First-principles data

CuSb2Ti5 in I4/mcm; DFT (r2SCAN); density: 6.54 g/cm³; energy above competing phases: 19 meV/atom; cohesive energy: 4.48 eV/atom; states at Fermi level: 0.94 per eV per atom
Br6Hg2Ta in P-1; r2SCAN+rVV10; density: 6.52 g/cm³; energy above competing phases: 8 meV/atom; cohesive energy: 2.88 eV/atom
BiIO6Th in Pca2_1; r2SCAN+D4; density: 8.35 g/cm³; energy above competing phases: 6 meV/atom
YThFe4 in F-43m; DFT (r2SCAN); density: 8.92 g/cm³; energy above competing phases: 78 meV/atom; cohesive energy: 4.72 eV/atom; states at Fermi level: 0.94 per eV per atom
TiO in Pm-3m; DFT-PBE; density: 4.69 g/cm³; energy above competing phases: 112 meV/atom; cohesive energy: 6.65 eV/atom; states at Fermi level: 0.98 per eV per atom; vs expt.: TiO (B1, Fm-3m): density = 4.98 g/cm³ (298 K); TiO (phase not stated): cohesive energy = 6.4197 eV per atom (enthalpy of atomisation at 298.15 K)
α-CrHO2 in R3m; DFT (r2SCAN); density: 4.08 g/cm³; energy above competing phases: 8 meV/atom; cohesive energy: 4.80 eV/atom; vs expt.: CrHO2 (bracewellite, Pnma): density = 4.286 g/cm³ (X-ray density)
Br3Sc in R-3; DFT-PBE; density: 3.26 g/cm³; energy above competing phases: -662 meV/atom; cohesive energy: 3.81 eV/atom; vs expt.: Br3Sc (FeCl3 type, R-3): density = 3.93 g/cm³ (298 K)
Cl6CrCs2Sn in C2/c; r2SCAN+U+rVV10; density: 3.62 g/cm³; energy above competing phases: 18 meV/atom